DFT results

* TiRuAl2 (F-43m, #216), at 4 gigapascals: PBEsol calculated E_gap 0.53 eV
* LaMn3Sc4O12 (Im-3, #204): r²SCAN+U energy separation to the next valence band of the same spin 0.00 eV
* Ba2CuUO6 (I4/m, #87): r²SCAN+U with the gap of HSE06, with independent particles 193 nm k value of the film 0.68, optical constant n of the film at a wavelength of 193 nm 2.33
* InRuO4 (P2_1/c, #14): GW (G0W0 from r²SCAN) Z_VBM 0.68, quasiparticle weight at the conduction band minimum 0.70
* BaZn2Ga (Amm2, #38): r²SCAN unscreened Drude ħω_p 3.79 eV, lowest principal unscreened plasma frequency 3.09 eV, first (lowest) plasmon energy 10.45 eV, Q_LSP (−ε′/ε″) at 633 nm 0.01, opaque-surface solar absorptance α_sol 44 %, VLT (10 nm film) 24 %
* Zr3Ti3Ge2Si (P-62m, #189), (10-10) surface, 18.2-Å-thick slab: HSE06 (remark: doubtful: it includes the strain energy of another functional's geometry) specific surface energy 2.33 J m⁻²
* monoclinic Ta2Se3(10-1) on a tetragonal HfO2(100) substrate: r²SCAN+rVV10 with HSE06 band edges (remark: this method failed a lab check: a barrier's change between two metals on one substrate) n-SBH 1.90 eV, p-SBH 4.40 eV
* Sc2NiCu6 (C2/m, #12): r²SCAN reflectivity at 450 nm 50 %, reflectivity at 550 nm 52 %, reflectivity at 633 nm 56 %, reflectivity at 650 nm 57 %
* CaRhIn5 (P4/mmm, #123): r²SCAN ħω_p 5.01 eV, rms Fermi velocity ⟨v_F²⟩^(1/2) 8.16 ×10⁵ m/s, ρλ 17.1 ×10⁻¹⁶ Ω m², minimum unscreened plasma frequency 4.56 eV, maximum Drude plasma frequency 5.22 eV, figure of merit ρλ along the optimal transport axis 15.9 ×10⁻¹⁶ Ω m²
* RbHfH2Cl8 (P-1): r²SCAN+rVV10 E_coh (SOC) 3.31 eV per atom
* Bi16O16(CO3)(SO3)7 (P1, #1): HSE06 calculated E_gap 3.63 eV
* Ba2YAg3Bi4 (P-4m2, #115): r²SCAN+rVV10 6s-projected electron count per Bi site in the occupied bands 1.8, centre of gravity of the occupied Bi 6s states with respect to the Fermi energy -11.46 eV, 6p-projected electron count per Bi site in the occupied bands 4.0, centre of gravity of the occupied Bi 6p states with respect to the Fermi energy -2.96 eV